NpO2(SO4) in P21/c by DFT-r2SCAN => E_above_hull 0.0 meV/atom, cohesive energy Ec 5.27 eV/atom, mass per unit volume 4.92 g/cm3, DFT+SOC formation energy -2.236 eV/atom
copper zinc aluminum sulfide CuZn2AlS4 in I-42m by DFT-r2SCAN => E_above_hull 1 meV/atom, cohesive energy Ec 3.76 eV/atom, mass per unit volume 3.83 g/cm3